Simulation summary

## Ni4PdCo3 (C2/m)
PBEsol+DMFT results
largest long-lived d-shell local moment in the paramagnetic state: 1.297 μB
highest instantaneous on-site magnetic moment of the d electrons: 1.763 μB
effective mass enhancement: 2.769

## Li3MoO3F3 (R3), at 6 GPa
PBEsol+DMFT results
largest long-lived d-shell local moment in the paramagnetic state: 0.017 μB
highest instantaneous on-site magnetic moment of the d electrons: 1.536 μB

## Pt3CoFe4 (P4/mmm)
PBEsol+DMFT results
largest long-lived d-shell local moment in the paramagnetic state: 2.571 μB
highest instantaneous on-site magnetic moment of the d electrons: 2.804 μB

## AlCuLuBaO5 (P4mm), using the BaLuCuFeO5 cell parameters
PBEsol+DMFT results
largest long-lived d-shell local moment in the paramagnetic state: 0.763 μB
highest instantaneous on-site magnetic moment of the d electrons: 0.912 μB

## Sn2Au3Co3 (Pm), -2% strain applied along the [010] axis
PBEsol+DMFT results
largest long-lived d-shell local moment in the paramagnetic state: 0.663 μB
highest instantaneous on-site magnetic moment of the d electrons: 1.522 μB
effective mass enhancement: 2.120

## cubic perovskite AgNiF3 (Pm-3m)
PBEsol+DMFT results
largest long-lived d-shell local moment in the paramagnetic state: 1.928 μB
highest instantaneous on-site magnetic moment of the d electrons: 1.946 μB

## Zn2BeMnO4 (I-42m), using the MgBeZn2O4 cell parameters
PBEsol+DMFT results
largest long-lived d-shell local moment in the paramagnetic state: 4.807 μB
highest instantaneous on-site magnetic moment of the d electrons: 4.827 μB

## MoTaSi2C4 (P3m1)
PBEsol+DMFT results
largest long-lived d-shell local moment in the paramagnetic state: 0.191 μB
highest instantaneous on-site magnetic moment of the d electrons: 1.747 μB
effective mass enhancement: 1.109

## Ni2Ir2GeSi (P4mm)
PBEsol+DMFT results
largest long-lived d-shell local moment in the paramagnetic state: 0.096 μB
highest instantaneous on-site magnetic moment of the d electrons: 0.987 μB
effective mass enhancement: 1.163

## alpha-Fe, Ge at a substitutional site, 1/32 substitution
PBEsol+DMFT results
largest long-lived d-shell local moment in the paramagnetic state: 1.875 μB
highest instantaneous on-site magnetic moment of the d electrons: 2.382 μB

## MoW3Se8 (P-6m2)
PBEsol+DMFT results
largest long-lived d-shell local moment in the paramagnetic state: 0.046 μB
highest instantaneous on-site magnetic moment of the d electrons: 1.755 μB

## MnCr2 (Cmcm), (010) plane strained biaxially by +1.6%, remaining dimensions unchanged
PBEsol+DMFT results
largest long-lived d-shell local moment in the paramagnetic state: 0.542 μB
highest instantaneous on-site magnetic moment of the d electrons: 2.066 μB
effective mass enhancement: 1.443

## C6H10Cl4N4Pd (P-1)
PBEsol+DMFT results
largest long-lived d-shell local moment in the paramagnetic state: 0.000 μB
highest instantaneous on-site magnetic moment of the d electrons: 0.810 μB

## Cr2FeKO8 (C2/m)
PBEsol+DMFT results
remark: not the ground state
largest long-lived d-shell local moment in the paramagnetic state: 4.539 μB
highest instantaneous on-site magnetic moment of the d electrons: 4.590 μB

## L12 Fe3Ga (Pm-3m)
PBEsol+DMFT results
largest long-lived d-shell local moment in the paramagnetic state: 1.654 μB
highest instantaneous on-site magnetic moment of the d electrons: 2.257 μB

## Cu2Ag2Co (I4/mmm), (001) surface plane, 9.0 Å thick film
PBEsol+DMFT results
largest long-lived d-shell local moment in the paramagnetic state: 1.617 μB
highest instantaneous on-site magnetic moment of the d electrons: 1.839 μB
effective mass enhancement: 4.572

## MnP-type VS, shear strain of +2.25% between the [001] and [100] directions
PBEsol+DMFT results
largest long-lived d-shell local moment in the paramagnetic state: 0.391 μB
highest instantaneous on-site magnetic moment of the d electrons: 1.881 μB
effective mass enhancement: 1.470

## Ti2Mo5 (R-3m), (0001) surface, 6.4 Å film
PBEsol+DMFT results
largest long-lived d-shell local moment in the paramagnetic state: 0.394 μB
highest instantaneous on-site magnetic moment of the d electrons: 1.869 μB
effective mass enhancement: 1.216

## Ni6LuSe8 (Fm-3m)
PBEsol+DMFT results
largest long-lived d-shell local moment in the paramagnetic state: 0.252 μB
highest instantaneous on-site magnetic moment of the d electrons: 1.007 μB
effective mass enhancement: 1.305

## AlNiRh2 (Fm-3m), (110) surface plane, 10.4 Å thick film
PBEsol+DMFT results
largest long-lived d-shell local moment in the paramagnetic state: 0.698 μB
highest instantaneous on-site magnetic moment of the d electrons: 1.180 μB

## Sr4CuO5 (I4/m)
PBEsol+DMFT results
largest long-lived d-shell local moment in the paramagnetic state: 0.953 μB
highest instantaneous on-site magnetic moment of the d electrons: 0.979 μB

## C40 VSi2 (P6422)
PBEsol+DMFT results
largest long-lived d-shell local moment in the paramagnetic state: 0.227 μB
highest instantaneous on-site magnetic moment of the d electrons: 1.831 μB
effective mass enhancement: 1.216

## CdMn3O4 (Pmmm)
PBEsol+DMFT results
remark: not the ground state
largest long-lived d-shell local moment in the paramagnetic state: 4.864 μB
highest instantaneous on-site magnetic moment of the d electrons: 4.878 μB

## CuNi5P (P4/mmm), using the Pt5CuP cell parameters
PBEsol+DMFT results
largest long-lived d-shell local moment in the paramagnetic state: 0.729 μB
highest instantaneous on-site magnetic moment of the d electrons: 1.048 μB